Simulation summary

Calculations on Mg11PdW12O48 [P2, no. 3] with r²SCANh yield a unit cell volume of 787.0 Å³, a number of atoms in the cell of 72 and a volume per atom of 10.93 Å³.
Calculations on In4AlSb5 [Imm2, no. 44] with PBEsol+D3(BJ) yield a unit cell volume of 656.1 Å³, a number of formula units Z of 2 and a volume per atom of 32.81 Å³.
Calculations on InSc3N2As2 [P3m1] with PBEsol yield a unit cell volume of 160.1 Å³ and a number of formula units Z of 1.
Calculations on Ca3As2P [P-62m, no. 189] with PBEsol yield a unit cell volume of 296.6 Å³ and a number of formula units Z of 2.
With HISS, we obtain for NbAs [I4_1md, no. 109] a unit cell volume (8 atoms) of 136.6 Å³.
Calculations on NdCo4B [P6/mmm, no. 191] with r²SCAN yield a unit cell volume (12 atoms) of 153.1 Å³.
With r²SCAN, we obtain for Sc5Ga2Sb2 [Cmce, no. 64] a unit cell volume (36 atoms) of 799.9 Å³.
With PW91, we obtain for B1 ZrN a unit cell volume of 97.39 Å³, a number of atoms in the cell of 8 and a volume per atom of 12.17 Å³.
With r²SCAN, we obtain for Co7Ni5 [Pmm2, no. 25] a unit cell volume (Z = 1) of 127.6 Å³.
With r²SCAN, we obtain for SrAg3Ge [P4/nmm] a unit cell volume of 222.7 Å³ and a number of formula units Z of 2.
Calculations on Pb6HgSe7 [I4/mmm, no. 139] with PBEsol yield a unit cell volume of 775.6 Å³ and a number of formula units Z of 2.
Calculations on Cr13CoIr2 [P4/mmm, no. 123] with PBEsol (remark: doubtful) yield a unit cell volume (Z = 1) of 187.0 Å³.
With r²SCAN+rVV10, we obtain for BaTa2Se4 [P-6m2] a unit cell volume (14 atoms) of 346.5 Å³.
Calculations on Hf2GaC [R-3m] with r²SCAN yield a unit cell volume (hexagonal axes, 12 atoms) of 193.4 Å³.
With r²SCAN, we obtain for Pd5AuIn3 [P6_3/mcm, no. 193] a unit cell volume (18 atoms) of 306.4 Å³.
Calculations on Ba3Au2Bi2 [C2/m, no. 12] with r²SCAN+rVV10 yield a unit cell volume of 492.7 Å³, a number of atoms in the cell of 14 and a volume per atom of 35.19 Å³.